Calculated properties

Within r2SCAN meta-GGA, ZrTaV₂Ge₂ (P4mm) is found to have a unit cell volume of 95.61 Å³ and a number of formula units Z of 1.
Within BEEF-vdW, MgS (magnesium monosulfide) (P4₂/mnm) is found to have a conventional cell volume (Z = 4) of 193.1 Å³ and a volume per atom of 24.13 Å³.